DFT results

r²SCAN+U run on Sr2V(BO3)2 [R-3m, rhombohedral] finished: unit-cell volume (hexagonal axes) = 384.8 Å³, number of formula units Z = 3